First-principles data

compound, space group, theory, magnetic moment [μB/formula unit]
KTiCrH7, No. 67, PBE, 0.00
Rb2ZnTiO4, Pc, r²SCAN, 0.00